We ran r²SCAN on amorphous Ni59Zr34Cu7 (remark: a learned potential made the glass; this method failed its lab check) and found that its total thermal conductivity at room temperature is 5.07 W m⁻¹ K⁻¹, its electronic contribution to the thermal conductivity at room temperature is 4.35 W m⁻¹ K⁻¹ and its lattice component of the thermal conductivity at room temperature is 0.72 W m⁻¹ K⁻¹.